Computed values

According to r2SCAN, Sr3CrN3 (P63/m) has an energy above hull (E_hull) of 0.0 meV/atom, a cohesive energy of the solid of 4.30 eV per atom, a DOS(E_F) of 0.12 per eV per atom, a band-structure Sommerfeld coefficient γ_band of 2.03 mJ/(mol K²) and a density of 4.33 g/cm3. According to PBEsol+DMFT, tetragonal NiBaGe (P4/nmm, #129) has a coefficient of the T-linear term in the electronic heat capacity of 5.430 mJ/(mol K²). At the r2SCAN+rVV10 level, rhombohedral SnCuNa2Br6 (R3, #146) shows an energy above hull (E_hull) of 55 meV/atom, a cohesive energy of the solid of 2.93 eV per atom, a DOS(E_F) of 0.22 per eV per atom, a band-structure Sommerfeld coefficient γ_band of 5.1 mJ/(mol K²), a density of 4.26 g/cm3 and a spin-orbit-corrected formation energy per atom of -1.048 eV per atom. According to r2SCAN, tetragonal Sn2Ga2Sr (I4/mmm, #139) has an energy above hull (E_hull) of 113 meV/atom, a cohesive energy of the solid of 3.11 eV per atom, a DOS(E_F) of 0.35 per eV per atom, a band-structure Sommerfeld coefficient γ_band of 4.10 mJ/(mol K²), a density of 5.78 g/cm3 and a spin-orbit-corrected formation energy per atom of -0.307 eV per atom. At the r2SCAN level, Ga-substituted AgAl (2 of 10 Al sites) shows an excess volume relative to the pure elements of -1.87 %, an enthalpy of formation from the elements of -0.0109 eV/atom and an E_hull (compound itself excluded from the hull) of 0.0099 eV/atom. According to r2SCAN+DMFT at 600 K with a fixed double counting, hexagonal Ga2Ti6P (P-62m, #189) has a DMFT magnetic-ion character of the band-edge states (lesser of the two edge values, 0 if there is no gap or a broad band defines it) of 0.00 % and an electronic heat capacity coefficient by DMFT of 17.19 mJ/(mol K²). According to r2SCAN, triclinic InPO4·H2O (P-1, #2) has a phonon entropy S_ph(50 K) of 9.0 J/(mol K), a phonon entropy S_ph(100 K) of 33.3 J/(mol K), a phonon entropy S_ph(200 K) of 86.4 J/(mol K), a phonon entropy S_ph(298 K) of 133.2 J/(mol K), a phonon entropy S_ph(600 K) of 242.1 J/(mol K) and a phonon entropy S_ph(1000 K) of 338.4 J/(mol K). At the PBEsol+DMFT level, hexagonal V3ZrC2N2 (P-6m2, #187) shows a coefficient of the T-linear term in the electronic heat capacity of 32.048 mJ/(mol K²). At the r2SCAN level, Th3PbC2 (P63/mmc) shows an energy above hull (E_hull) of 0.0 meV/atom, a cohesive energy of the solid of 6.48 eV per atom, a DOS(E_F) of 0.46 per eV per atom, a band-structure Sommerfeld coefficient γ_band of 6.48 mJ/(mol K²), a density of 10.82 g/cm3 and a spin-orbit-corrected formation energy per atom of -0.518 eV per atom. At the r2SCAN level, monoclinic GeSn3O8 (C2/m, #12) shows a min. optical phonon freq. at Γ (imag. as negative) of 125.7 cm-1, a mean linear thermal expansivity at 300 K of 3.962 ppm/°C, a Grüneisen parameter at 300 K of 0.948, a molar heat capacity at constant pressure and 300 K of 217.9 J/(mol K) and a S(298.15 K) of 196.3 J/(mol K). According to r2SCAN, orthorhombic LaCaNa2F8 (Pmmm, #47) has an energy above hull (E_hull) of 69 meV/atom, a cohesive energy of the solid of 4.75 eV per atom, a DOS(E_F) of 0.33 per eV per atom, a band-structure Sommerfeld coefficient γ_band of 9.4 mJ/(mol K²) and a density of 3.69 g/cm3. According to r2SCAN+rVV10, orthorhombic AgLaCaTe2Se (Cmcm, #63) has a C_V at 50 K of 76.8 J/(mol K), a C_V at 100 K of 122.4 J/(mol K), a C_V at 200 K of 142.2 J/(mol K), a C_V at 298 K of 145.8 J/(mol K), a C_V at 600 K of 148.8 J/(mol K) and a C_V at 1000 K of 149.4 J/(mol K). According to PBEsol+DMFT, RuTiAl (I4mm) (+2.25% shear strain between [110] and [001]) has a coefficient of the T-linear term in the electronic heat capacity of 17.577 mJ/(mol K²). At the r2SCAN level, Ba3Au2Sn2 (C2/m) shows an energy above hull (E_hull) of 48 meV/atom, a cohesive energy of the solid of 3.57 eV per atom, a DOS(E_F) of 0.56 per eV per atom, a band-structure Sommerfeld coefficient γ_band of 9.17 mJ/(mol K²), a density of 7.08 g/cm3 and a spin-orbit-corrected formation energy per atom of -0.783 eV per atom. At the r2SCAN level, Ca2MgPd4As3 (P-4m2) shows an energy above hull (E_hull) of 64 meV/atom, a cohesive energy of the solid of 3.92 eV per atom, a DOS(E_F) of 0.47 per eV per atom, a band-structure Sommerfeld coefficient γ_band of 11.1 mJ/(mol K²) and a density of 6.60 g/cm3. According to r2SCAN+rVV10, PdInBi3 (C2/m) has an energy above hull (E_hull) of 156 meV/atom, a cohesive energy of the solid of 3.02 eV per atom, a DOS(E_F) of 0.37 per eV per atom, a band-structure Sommerfeld coefficient γ_band of 4.35 mJ/(mol K²), a density of 10.32 g/cm3 and a spin-orbit-corrected formation energy per atom of -0.044 eV per atom. According to r2SCAN+rVV10, In0.5Ge0.3Si0.2O1.75 glass (remark: a learned potential made the glass) has a phonon entropy S_ph (T = 300 K) of 2.33 k_B per atom and a phonon zero-point energy of 75.9 meV/atom. According to r2SCAN, La2Y (P-3m1) has an energy above hull (E_hull) of 19 meV/atom, a cohesive energy of the solid of 3.97 eV per atom, a band-structure Sommerfeld coefficient γ_band of 8.28 mJ/(mol K²) and a density of 5.50 g/cm3. At the PBEsol level, tetragonal Au2YSi2 (I4/mmm, #139) shows a min. optical phonon freq. at Γ (imag. as negative) of 52.62 cm-1, a mean linear thermal expansivity at 300 K of 12.86 ppm/°C, a Grüneisen parameter at 300 K of 2.323, a molar heat capacity at constant pressure and 300 K of 119.25 J/(mol K) and a S(298.15 K) of 184.50 J/(mol K). According to r2SCAN+rVV10, amorphous C48Si39N13 at 2.506 g/cm³ (remark: a learned potential made the glass) has a phonon entropy S_ph (T = 300 K) of 1.29 k_B per atom and a phonon zero-point energy of 108 meV/atom. According to r2SCAN, tetragonal SnPdZr4 (P4/mcc, #124) has an energy above hull (E_hull) of 79 meV/atom, a cohesive energy of the solid of 5.47 eV per atom, a DOS(E_F) of 0.97 per eV per atom, a band-structure Sommerfeld coefficient γ_band of 13.74 mJ/(mol K²), a density of 7.54 g/cm3 and a spin-orbit-corrected formation energy per atom of -0.449 eV per atom. According to PBEsol+DMFT, tetragonal Zn2FeMnY4C2 (I4/mmm, #139) has a coefficient of the T-linear term in the electronic heat capacity of 19.60 mJ/(mol K²). According to r2SCAN+rVV10, monoclinic NbCrS5 (P2_1/m, #11) has a C_V at 50 K of 23.8 J/(mol K), a C_V at 100 K of 72.8 J/(mol K), a C_V at 200 K of 131.6 J/(mol K), a C_V at 298 K of 152.6 J/(mol K), a C_V at 600 K of 168.7 J/(mol K) and a C_V at 1000 K of 172.2 J/(mol K). According to r2SCAN, orthorhombic AlBaSi (Pnma, #62) has an energy above hull (E_hull) of 33 meV/atom, a cohesive energy of the solid of 3.87 eV per atom, a DOS(E_F) of 0.26 per eV per atom, a band-structure Sommerfeld coefficient γ_band of 1.86 mJ/(mol K²) and a density of 3.85 g/cm3.